[SevenNet-l3i5 (machine-learned potential)] ZnSe2 [Fm-3m]: volume of the unit cell = 250.3 Å³, number of formula units Z = 4
[DFT-r2SCAN] Ti3IrPdIn3 [P-6]: unit cell volume = 143.4 Å³, number of atoms in the cell = 8, volume per atom = 17.92 Å³
[SevenNet-0 (machine-learned potential)] Co1 Pt6 Si1 [#123]: unit cell volume = 119.5 Å³, number of formula units Z = 1
[SevenNet-0 (machine-learned potential)] face-centered cubic Co: unit cell volume = 43.70 Å³, number of atoms in the cell = 4
[DFT-PBEsol] half-Heusler HfPtGe: volume of the unit cell = 227.0 Å³, number of atoms in the cell = 12
[DFT-r2SCAN] Co5GaAs [P4/mmm]: conventional cell volume (Z = 1) = 85.03 Å³
[r2SCAN+rVV10] Ge1 Sb7 Te4 [#164]: volume of the conventional unit cell (Z = 1) = 353.3 Å³
[DFT-PBE] Ag2 Al1 Li1 [#225]: volume of the unit cell (16 atoms) = 255.0 Å³